{"compound": "ordered Hf₀.₇₅Ti₀.₂₅N", "space_group": "Pmmm, orthorhombic", "method": "MACE-MPA-0 (machine-learned potential)", "volume of the conventional unit cell (8 atoms) [Å³]": 89.80}
{"compound": "Sn₃Zr₆HfB₈", "space_group": "P6̄m2, hexagonal", "method": "GGA-PBEsol", "volume of the conventional unit cell [Å³]": 250.2, "number of formula units Z": 1}
{"compound": "PtZnNd₂O₆", "space_group": "P2₁/c, monoclinic", "method": "HSE", "volume of the conventional unit cell (20 atoms) [Å³]": 245.4}
{"compound": "Pd₇Ca", "space_group": "Fm3̄m, cubic", "method": "MS2", "volume of the conventional unit cell (32 atoms) [Å³]": 495.7}
{"compound": "WZr₄", "space_group": "I4/m, tetragonal", "method": "r²SCAN", "volume of the conventional unit cell [Å³]": 216.3, "number of formula units Z": 2}
{"compound": "Pb₁₃Fe₄Ca₇", "space_group": "P4/m, tetragonal", "method": "GGA-PBE", "volume of the conventional unit cell [Å³]": 669.4, "number of formula units Z": 1}
{"compound": "ZrBaO₃", "space_group": "R3̄, rhombohedral", "method": "r2SCAN+D3(BJ)", "volume of the conventional unit cell (hexagonal axes, 30 atoms) [Å³]": 486.5}
{"compound": "CaNaPO₄", "space_group": "Pnma, orthorhombic", "method": "r²SCAN", "volume of the conventional unit cell [Å³]": 352.2, "number of formula units Z": 4}
{"compound": "PtFe", "space_group": "Pm-3m", "method": "GGA-PBE", "remark": "not the ground state", "volume of the conventional unit cell (2 atoms) [Å³]": 28.53, "volume per atom [Å³]": 14.27}
{"compound": "AlCu", "space_group": "Pm3̄m, cubic", "method": "GGA-PBE", "volume of the conventional unit cell [Å³]": 26.86, "number of formula units Z": 1, "volume per atom [Å³]": 13.43}
{"compound": "Cd₂MgTe₃", "space_group": "Immm, orthorhombic", "method": "GGA-PBEsol", "volume of the conventional unit cell (12 atoms) [Å³]": 320.8}
{"compound": "Co₂IrTa", "space_group": "P4/mmm, tetragonal", "method": "PET-OMAD-S (machine-learned potential)", "volume of the conventional unit cell [Å³]": 50.71, "number of atoms in the cell": 4}